DFT results

Task: estimate the r²SCAN result for AlCa2Si in Amm2.
Answer: C44 27.5 GPa, C55 38.9 GPa and C66 44.2 GPa

Q: What does r2SCAN+rVV10 give for BaPtBi3 in Pmn21?
A: The C11 is 86.8 GPa, the C12 is 42.1 GPa, the C13 is 43.8 GPa, the C22 is 71.2 GPa, the C23 is 48.5 GPa and the C33 is 93.2 GPa.

Task: estimate the r2SCAN+rVV10 result for BiSnSc4Te2 in P2/m.
Answer: C11 116 GPa, C12 36.5 GPa, C13 46.8 GPa, C22 116 GPa, C23 47.3 GPa and C33 103 GPa

Task: estimate the r2SCAN+rVV10 result for C4H12Cl2FeO4 in P2_1/c.
Answer: C46 -3.8 GPa

Task: estimate the r²SCAN result for Cd4OF6 in P4_2/nmc.
Answer: C11 146 GPa, C12 91.2 GPa, C13 81.9 GPa, C33 154 GPa, C44 32.0 GPa and C66 36.9 GPa

Q: What does r²SCAN give for MnNbHf in Imma?
A: The C11 is 220 GPa, the C12 is 83.9 GPa, the C13 is 70.5 GPa, the C22 is 232 GPa, the C23 is 83.4 GPa and the C33 is 182 GPa.

Q: What does r²SCAN give for WRu2Si in P4/mmm?
A: The C11 is 574 GPa, the C12 is 138 GPa, the C13 is 231 GPa, the C33 is 464 GPa, the C44 is 169 GPa and the C66 is 136 GPa.

Task: estimate the r2SCAN+rVV10 result for ZrTi2Te4 in C2/m.
Answer: C44 39.2 GPa, C55 31.7 GPa, C66 47.2 GPa, C15 -7.1 GPa, C25 6.5 GPa and C35 10.9 GPa

Q: What does r²SCAN give for Sn2PtMg2 in C2/m?
A: The C11 is 116 GPa, the C12 is 49.3 GPa, the C13 is 40.5 GPa, the C22 is 79.8 GPa, the C23 is 41.7 GPa and the C33 is 74.4 GPa.

Q: What does r2SCAN+rVV10 give for La4SbAs3 in Pmmm?
A: The C11 is 119 GPa, the C12 is 21.6 GPa, the C13 is 60.7 GPa, the C22 is 157 GPa, the C23 is 21.6 GPa and the C33 is 120 GPa.

Task: estimate the r²SCAN result for Al6Ga2Ag3 in R-3m.
Answer: C11 106 GPa, C12 89.0 GPa, C13 70.7 GPa, C33 152 GPa, C44 23.0 GPa and C14 -2.7 GPa

Task: estimate the r²SCAN result for Cu2Ni9Nb in P4/mmm.
Answer: C11 289 GPa, C12 169 GPa, C13 181 GPa, C33 270 GPa, C44 130 GPa and C66 119 GPa

Task: estimate the r²SCAN result for NaCaSiO4H in P2_1.
Answer: C44 51.6 GPa, C55 57.3 GPa, C66 54.3 GPa, C15 -0.6 GPa, C25 8.9 GPa and C35 12.4 GPa

Q: What does r²SCAN give for LaIr2GaSn in P4/nmm?
A: The C11 is 171 GPa, the C12 is 127 GPa, the C13 is 119 GPa, the C33 is 181 GPa, the C44 is 32.5 GPa and the C66 is 31.5 GPa.

Q: What does r2SCAN+rVV10 give for Y6Ge2AsTe3 in C2/m?
A: The C46 is -7.6 GPa.

Task: estimate the r²SCAN result for Sc3Zr2NbN6 in C2/m.
Answer: C11 469 GPa, C12 125 GPa, C13 141 GPa, C22 472 GPa, C23 143 GPa and C33 457 GPa